Simulation summary

We ran optB88-vdW on trigonal HgZn7S7Se (space group P3m1) and found that its cell volume is 344.6 Å³, its number of formula units Z is 1 and its volume per atom is 21.54 Å³.
When BePbSSe (space group P3m1) is calculated with PET-OMAD-S (machine-learned potential), the cell volume is 95.42 Å³ and the number of formula units Z is 1.
When tetragonal LiNi4H5 (space group I4/m) is calculated with r²SCAN, the cell volume (Z = 2) is 125.8 Å³.
We ran r²SCAN on zinc-blende ZnSe (space group F-43m) and found that its cell volume is 180.4 Å³, its number of atoms in the cell is 8 and its volume per atom is 22.55 Å³.
We ran r²SCAN on rhombohedral Ca2NiPdO6 (space group R3) and found that its cell volume (hexagonal axes, 30 atoms) is 357.3 Å³ and its volume per atom is 11.91 Å³.
When tetragonal BaCa2LaNi (space group P4/mmm) is calculated with PBEsol, the cell volume is 176.5 Å³ and the number of formula units Z is 1.
When trigonal FrKNaBi (space group P-3m1) is calculated with r²SCAN, the cell volume is 364.4 Å³ and the number of formula units Z is 2.
When cubic TmSb (space group Fm-3m) is calculated with PBE, the cell volume (8 atoms) is 243.0 Å³.
When rhombohedral YNi4Ga2Al (space group R-3m) is calculated with SevenNet-l3i5 (machine-learned potential), the cell volume (hexagonal axes, Z = 3) is 345.3 Å³.
When rhombohedral Cs6OBr4 (space group R-3c) is calculated with PBE, the cell volume (hexagonal axes, Z = 6) is 2993 Å³.
We ran PET-OMAD-S (machine-learned potential) on rhombohedral ordered AlP0.5Sb0.5 (space group R3m) and found that its cell volume (hexagonal axes, 12 atoms) is 293.7 Å³.
When monoclinic Te (space group C2/c) is calculated with r2SCAN+D3(BJ), the cell volume is 2500 Å³ and the number of atoms in the cell is 64.